Calculated properties

Al4BGa3N8 (P3m1) by PET-MAD-S 1.6 (machine-learned potential) → unit-cell volume 164.1 Å³, number of atoms in the cell 16, volume per atom 10.26 Å³
AuHfLi2 (F-43m) by HSE06 hybrid DFT → unit-cell volume (16 atoms) 267.7 Å³
AgKNaP (P21/m) by r²SCAN+rVV10 → unit-cell volume (8 atoms) 195.4 Å³
Cs2F6Si (Fm-3m) by PET-MAD-S 1.6 (machine-learned potential) → unit-cell volume 701.0 Å³, number of formula units Z 4, volume per atom 19.47 Å³
zinc blende GaSb by PET-MAD-S 1.6 (machine-learned potential) → unit-cell volume 231.3 Å³, number of atoms in the cell 8, volume per atom 28.92 Å³
BP (P63/mmc) by rVV10 → unit-cell volume (Z = 2) 70.91 Å³
cubic GaN by PET-MAD-S 1.6 (machine-learned potential) → unit-cell volume (Z = 4) 90.97 Å³, volume per atom 11.37 Å³
Po2Ru (P21/m) by r²SCAN+rVV10 → unit-cell volume 160.6 Å³, number of atoms in the cell 6, volume per atom 26.77 Å³
rhombohedral BaO3Ti (R3m) by DFT (PBEsol) → unit-cell volume (hexagonal axes, Z = 3) 192.8 Å³
GeMnZn (P4/nmm) by r2SCAN meta-GGA → unit-cell volume 93.48 Å³, number of formula units Z 2, volume per atom 15.58 Å³
Co3GeMn3Si2Zr3 (Imm2) by DFT (PBEsol) → unit-cell volume (Z = 2) 310.6 Å³
Al3Pd4Zr (R-3m) by DFT (PBEsol) → unit-cell volume (hexagonal axes, 24 atoms) 367.9 Å³
F6RbV (R-3m) by DFT-LDA → unit-cell volume (hexagonal axes, Z = 3) 336.2 Å³
BNi2 (P63/mmc) by r2SCAN meta-GGA → unit-cell volume (6 atoms) 54.51 Å³
BiGeTb (Cmcm) by r2SCAN meta-GGA → unit-cell volume 309.8 Å³, number of formula units Z 4, volume per atom 25.82 Å³
Al4SSe5 (Cm) by DFT-LDA → unit-cell volume (20 atoms) 432.9 Å³, volume per atom 21.64 Å³
O3SeSr (Pnma) by DFT (PBE) → unit-cell volume (Z = 4) 346.0 Å³
V3Sb7 (Im-3m) by r2SCAN meta-GGA → unit-cell volume (Z = 4) 871.3 Å³
BaP3W (C2/m) by PET-OMat-S (machine-learned potential) → unit-cell volume (20 atoms) 515.2 Å³
ScZrRuPt (F-43m) by HSE06 hybrid DFT → unit-cell volume 278.2 Å³, number of atoms in the cell 16
CdMnTe2 (P3m1) by DFT (PBEsol) (remark: not the ground state) → unit-cell volume (Z = 1) 129.2 Å³, volume per atom 32.30 Å³
Mo12NbTa (R-3) by SevenNet-l3i5 (machine-learned potential) → unit-cell volume (hexagonal axes) 679.7 Å³, number of formula units Z 3
BiCa2NbO6 (Amm2) by SevenNet-0 (machine-learned potential) → unit-cell volume (20 atoms) 442.4 Å³
GaNi3Pt4 (I4/mmm) by r2SCAN meta-GGA → unit-cell volume 215.0 Å³, number of formula units Z 2
AgNi3Ru2 (P4/mmm) by DFT (PBEsol) → unit-cell volume (Z = 1) 74.55 Å³
delta-NTa (Fm-3m) by r2SCAN meta-GGA → unit-cell volume (8 atoms) 85.12 Å³
AlCo2Ga (Fm-3m) by SCAN → unit-cell volume (16 atoms) 179.1 Å³
CaRuSi2 (P21/m) by r2SCAN meta-GGA → unit-cell volume 144.4 Å³, number of atoms in the cell 8, volume per atom 18.05 Å³
Ge4HfPd2Ti (P4mm) by r²SCAN+SOC → unit-cell volume (8 atoms) 131.0 Å³
GaY2 (I4/mmm) by MACE-MPA-0 (machine-learned potential) → unit-cell volume (6 atoms) 160.3 Å³
Hf3MgZnZr (I4/mmm) by r2SCAN meta-GGA → unit-cell volume 508.5 Å³, number of formula units Z 4
AgCoCu2 (P4/mmm) by DFT (PBE) → unit-cell volume 53.00 Å³, number of formula units Z 1, volume per atom 13.25 Å³